Within r2SCAN meta-GGA, Na3PbF7 (Cm) is found to have an average Bader volume per Na atom of 8.5 Å³, an average Bader volume per Pb atom of 12.7 Å³ and an average Bader volume per F atom of 15.9 Å³.